Simulation summary

1. Zr3VO in Cmcm: GGA-PBEsol (remark: another spin order may be lower) magnetic moment 1.42 μB/formula unit
2. YMg5Al9C10 in P1: HSE magnetic moment 0.00 μB/formula unit
3. KVBr3 in R-3c: r2SCAN+U+rVV10 magnetic moment 0.00 μB/formula unit
4. YNbO3 in Pbcn: r²SCAN magnetic moment 0.00 μB/formula unit
5. ScIn3S6 in I4_1md: r2SCAN+rVV10 magnetic moment 0.00 μB/formula unit
6. Co5Pt in Cmmm: r²SCAN magnetic moment 9.97 μB/formula unit
7. K2ZnMn2O7 in P-42_1m: r2SCAN+U magnetic moment 0.00 μB/formula unit
8. CuHgF5 in C2/c: r2SCAN+U magnetic moment 0.00 μB/formula unit
9. chalcopyrite LiInTe2: r2SCAN+rVV10 magnetic moment 0.00 μB/formula unit
10. Be2P3O6F7 in I2_12_12_1: r2SCAN+rVV10 magnetic moment 0.00 μB/formula unit
11. Rb13Fe17O32 in P1: r2SCAN+U magnetic moment 5.00 μB/formula unit
12. K2P7I11 in P1: r2SCAN+rVV10 magnetic moment 0.00 μB/formula unit